Computed values

* zinc hafnium tantalum oxide Zn₂Hf₃Ta₂O₁₃ in P1: DFT-HSE06 volume of the unit cell (20 atoms) 219.2 Å³, volume per atom 10.96 Å³
* W17GaP2 in P4/mmm: DFT-r2SCAN conventional cell volume (Z = 1) 327.4 Å³
* ordered Cs₀.₅Rb₀.₅Cu₃Se₂ in Cm: DFT-r2SCAN cell volume V (24 atoms) 509.2 Å³, volume per atom 21.22 Å³
* calcium lanthanum niobium oxide Ca₂LaNbO₆ in C2/m: DFT-r2SCAN unit-cell volume (Z = 2) 286.2 Å³
* barium disilicide in P6/mmm: PET-MAD-S 1.6 (machine-learned potential) unit cell volume 75.15 Å³, number of formula units Z 1
* potassium aurate in P4/mbm: DFT-r2SCAN unit cell volume (8 atoms) 128.6 Å³
* Li₈BaAu intermetallic in Amm2: r2SCAN+rVV10 unit cell volume (Z = 2) 479.2 Å³
* LaYInZn intermetallic in F-43m: DFT-HSE06 unit cell volume 435.2 Å³, number of atoms in the cell 16, volume per atom 27.20 Å³
* Hg₂TeS in R-3m: PET-OMAD-S (machine-learned potential) cell volume V (hexagonal axes) 282.3 Å³, number of formula units Z 3, volume per atom 23.52 Å³
* Fr₂Rb₃IO₆ in C2/m: DFT-r2SCAN unit cell volume (Z = 2) 510.2 Å³
* manganese gallium nitride Mn₂GaN in P6₃/mmc: DFT-PBEsol cell volume V (8 atoms) 85.12 Å³, volume per atom 10.64 Å³
* BiCdO₂Br in I4mm: r2SCAN+D3 unit cell volume (Z = 2) 187.9 Å³, volume per atom 18.79 Å³
* In4AlSb2P3 in Cm: PET-OMAD-S (machine-learned potential) cell volume V 551.0 Å³, number of formula units Z 2
* WSn₂ intermetallic in P6₂22: DFT-PBE volume of the conventional unit cell (Z = 3) 179.3 Å³
* Mg₂GeSiN₄ in I-4: DFT-r2SCAN unit cell volume 178.0 Å³, number of formula units Z 2, volume per atom 11.12 Å³
* spinel magnesium orthogermanate: optB88-vdW unit-cell volume 584.4 Å³, number of atoms in the cell 56
* CoPd₄Ni₂Cu intermetallic in P4mm: SevenNet-0 (machine-learned potential) unit cell volume 108.1 Å³, number of atoms in the cell 8
* ilmenite sodium antimonate in R-3: DFT-PBE unit cell volume (hexagonal axes) 409.2 Å³, number of formula units Z 6
* tantalum oxide dichloride in C2/m: r2SCAN+rVV10 cell volume V 318.1 Å³, number of formula units Z 4
* FeAlGe2 in R-3m: DFT-r2SCAN unit cell volume (hexagonal axes) 861.6 Å³, number of formula units Z 12
* indium gallium scandium antimonide InGa₅ScSb₇ in R3m: DFT-r2SCAN volume of the unit cell (hexagonal axes) 1290 Å³, number of formula units Z 3
* NiAs-type chromium antimonide: DFT-r2SCAN unit cell volume (Z = 2) 83.68 Å³
* Y₂NF₂ in P-3m1: r2SCAN+rVV10 unit cell volume 69.20 Å³, number of formula units Z 1
* Ru3Sb2 in P-3m1: DFT-r2SCAN volume of the unit cell 88.97 Å³, number of atoms in the cell 5